According to r2SCAN meta-GGA, aluminum vanadate in Pnc2 has an electron effective mass along a of 9.2 m_e, an electron effective mass along b of 10 m_e and an electron effective mass along c of 12 m_e.
At the r2SCAN+rVV10 level, KGeVTe3 in P21/m shows an electron effective mass along b of 3.3 m_e and an electron effective mass along a of 5.6 m_e.